Q: What does MACE-MPA-0 (machine-learned potential) give for Ca3GaO (Pm-3m) ((001)-plane biaxial strain: +1.6%, cell clamped out of plane)?
A: The wavenumber of the lowest-lying optical phonon at the Brillouin zone centre (negative if imaginary) is 88.43 cm-1.

Q: What does rVV10 give for Nb2Se3Te (P-6m2)?
A: The wavenumber of the lowest-lying optical phonon at the Brillouin zone centre (negative if imaginary) is 11.20 cm-1.

Task: estimate the r2SCAN result for MgCd4Hg3Te8 (P3m1).
Answer: wavenumber of the lowest-lying optical phonon at the Brillouin zone centre (negative if imaginary) 12.77 cm-1, lattice thermal conductivity (κxx + κyy + κzz)/3 at 300 K 1.386 W/(m K), in-plane (⊥ c) lattice thermal conductivity at 300 K 1.506 W/(m K), c-axis lattice thermal conductivity at 300 K 1.145 W/(m K) and directionally averaged lattice thermal conductivity at 300 K without isotope scattering 1.396 W/(m K)

Task: estimate the PBEsol result for BaCaZnBi2 (Cmc21).
Answer: wavenumber of the lowest-lying optical phonon at the Brillouin zone centre (negative if imaginary) 39.90 cm-1

Task: estimate the PBEsol result for K2FBr (R-3m).
Answer: wavenumber of the lowest-lying optical phonon at the Brillouin zone centre (negative if imaginary) 97.30 cm-1

Q: What does GFN1-xTB (tight binding) give for Ga2Al4PNAs4 (Cm)?
A: The wavenumber of the lowest-lying optical phonon at the Brillouin zone centre (negative if imaginary) is 54.44 cm-1.

Q: What does PET-OMAD-S (machine-learned potential) give for ScSi2TaO8 (I-4m2)?
A: The wavenumber of the lowest-lying optical phonon at the Brillouin zone centre (negative if imaginary) is 141.6 cm-1, the lattice thermal conductivity (κxx + κyy + κzz)/3 at 300 K is 14.46 W/(m K), the in-plane (⊥ c) lattice thermal conductivity at 300 K is 13.00 W/(m K), the c-axis lattice thermal conductivity at 300 K is 17.39 W/(m K) and the directionally averaged lattice thermal conductivity at 300 K without isotope scattering is 14.49 W/(m K).

Task: estimate the r2SCAN+D3(BJ) result for TiMoS3Se (P3m1) (uniaxially strained by +2.25% along [11-20]).
Answer: wavenumber of the lowest-lying optical phonon at the Brillouin zone centre (negative if imaginary) 28.53 cm-1

Q: What does LDA give for CuAu-ordered CuAlSe2 (P-4m2) (-1.6% uniaxial strain along [110])?
A: The wavenumber of the lowest-lying optical phonon at the Brillouin zone centre (negative if imaginary) is 55.30 cm-1.

Task: estimate the PBEsol result for Co4Pt5Zn (P4/mmm).
Answer: wavenumber of the lowest-lying optical phonon at the Brillouin zone centre (negative if imaginary) 44.25 cm-1

Q: What does r2SCAN give for moganite (SiO2)?
A: The wavenumber of the lowest-lying optical phonon at the Brillouin zone centre (negative if imaginary) is 63.10 cm-1, the mean electronic dielectric constant ε∞ is 2.375 and the directionally averaged long-wavelength refractive index is 1.541.
As measured, SiO2 (amorphous) has an electronic permittivity of 2.13. As measured, SiO2 (quartz) has a refractive index of 1.544 (at 589 nm, single tabulated index).

Task: estimate the PET-OMat-S (machine-learned potential) result for CuGa3P2S2 (P-4m2).
Answer: wavenumber of the lowest-lying optical phonon at the Brillouin zone centre (negative if imaginary) 74.13 cm-1, lattice thermal conductivity (κxx + κyy + κzz)/3 at 300 K 13.05 W/(m K), in-plane (⊥ c) lattice thermal conductivity at 300 K 14.66 W/(m K), c-axis lattice thermal conductivity at 300 K 9.819 W/(m K) and directionally averaged lattice thermal conductivity at 300 K without isotope scattering 13.24 W/(m K)

Task: estimate the PBEsol result for Sr2Fe3O5 (Cmmm) (lattice parameters set to Sr2Cu3O5 values).
Answer: wavenumber of the lowest-lying optical phonon at the Brillouin zone centre (negative if imaginary) 79.63 cm-1

Q: What does SevenNet-l3i5 (machine-learned potential) give for CaInVF6 (P312)?
A: The wavenumber of the lowest-lying optical phonon at the Brillouin zone centre (negative if imaginary) is 52.32 cm-1.

Q: What does SevenNet-l3i5 (machine-learned potential) give for Cu2Ga2O5 (R3m)?
A: The wavenumber of the lowest-lying optical phonon at the Brillouin zone centre (negative if imaginary) is 35.34 cm-1.

Task: estimate the HISS result for SrZnTeO5 (C2/c).
Answer: wavenumber of the lowest-lying optical phonon at the Brillouin zone centre (negative if imaginary) 65.17 cm-1

Task: estimate the PET-MAD-S 1.6 (machine-learned potential) result for CsNa2BN2 (I4/mmm).
Answer: wavenumber of the lowest-lying optical phonon at the Brillouin zone centre (negative if imaginary) 102.7 cm-1

Q: What does r2SCAN give for CdZn3S3Te (P3m1)?
A: The wavenumber of the lowest-lying optical phonon at the Brillouin zone centre (negative if imaginary) is 39.65 cm-1.

Task: estimate the PBEsol result for MnRh (Pmma) (remark: not the ground state; doubtful).
Answer: wavenumber of the lowest-lying optical phonon at the Brillouin zone centre (negative if imaginary) 130.7 cm-1

Q: What does PBEsol give for L12 FePd3 (Pm-3m) (+4.5% biaxial strain in the (110) plane, other dimensions held)?
A: The wavenumber of the lowest-lying optical phonon at the Brillouin zone centre (negative if imaginary) is 93.94 cm-1.

Task: estimate the GFN1-xTB (tight binding) result for 4H-Ge (P63/mmc) (-2.4% uniaxial strain along [11-20], other dimensions held).
Answer: wavenumber of the lowest-lying optical phonon at the Brillouin zone centre (negative if imaginary) 39.97 cm-1

Q: What does PET-OMat-S+D3(BJ) (machine-learned potential) give for CGe2Si5 (I-42m) (+0.75% [110]/[001] shear strain)?
A: The wavenumber of the lowest-lying optical phonon at the Brillouin zone centre (negative if imaginary) is 141.4 cm-1.

Task: estimate the PBEsol result for double perovskite Ba2ScTaO6 (Fm-3m).
Answer: wavenumber of the lowest-lying optical phonon at the Brillouin zone centre (negative if imaginary) 84.69 cm-1, lattice thermal conductivity (κxx + κyy + κzz)/3 at 300 K 5.857 W/(m K) and directionally averaged lattice thermal conductivity at 300 K without isotope scattering 5.875 W/(m K)

Q: What does PBEsol give for InAl3P3Bi (P3m1) (pressure: 4.5 GPa)?
A: The wavenumber of the lowest-lying optical phonon at the Brillouin zone centre (negative if imaginary) is 28.25 cm-1.

Q: What does PBEsol give for Y3Au2In (P4/mmm) (+2% biaxial strain parallel to (100))?
A: The wavenumber of the lowest-lying optical phonon at the Brillouin zone centre (negative if imaginary) is 45.78 cm-1.

Task: estimate the PBEsol result for ZrSe2 (Pnma).
Answer: wavenumber of the lowest-lying optical phonon at the Brillouin zone centre (negative if imaginary) 52.58 cm-1

Task: estimate the PBEsol result for CdZn6O7 (R3m).
Answer: wavenumber of the lowest-lying optical phonon at the Brillouin zone centre (negative if imaginary) 30.20 cm-1

Task: estimate the r2SCAN result for Zn5SSe4 (R3m) (-1.2% biaxial strain parallel to (11-20)).
Answer: wavenumber of the lowest-lying optical phonon at the Brillouin zone centre (negative if imaginary) 38.75 cm-1

Task: estimate the PET-MAD-S 1.6 (machine-learned potential) result for GaAl3N3P (Cm).
Answer: wavenumber of the lowest-lying optical phonon at the Brillouin zone centre (negative if imaginary) 160.3 cm-1

Task: estimate the rVV10 result for SiSSe (C2/m) (-1.5% biaxial strain parallel to (001)).
Answer: wavenumber of the lowest-lying optical phonon at the Brillouin zone centre (negative if imaginary) 64.00 cm-1

Q: What does HSE06 give for MgTiPtCu (F-43m)?
A: The wavenumber of the lowest-lying optical phonon at the Brillouin zone centre (negative if imaginary) is 87.28 cm-1.

Task: estimate the PBEsol result for L12 MnNi3 (Pm-3m) (+2% [110] uniaxial strain, lateral dimensions fixed).
Answer: wavenumber of the lowest-lying optical phonon at the Brillouin zone centre (negative if imaginary) 211.1 cm-1